| compound | symmetry | theory | result |
|---|---|---|---|
| EuIrGe<sub>3</sub> | I4mm | revPBE+D3 | cell volume V (10 atoms) 191.5 Å³; volume per atom 19.15 Å³ |
| Bi<sub>2</sub>Te<sub>3</sub> (bismuth(III) telluride) | R-3m | LDA | conventional cell volume (hexagonal axes) 497.4 Å³; number of formula units Z 3 |
| CdLi<sub>2</sub>SiTe<sub>4</sub> | I-42m | AM05 | cell volume V (Z = 2) 486.1 Å³ |
| SnGe<sub>2</sub>S<sub>2</sub>O<sub>4</sub> | P1 | r²SCAN | cell volume V (9 atoms) 160.8 Å³; volume per atom 17.87 Å³ |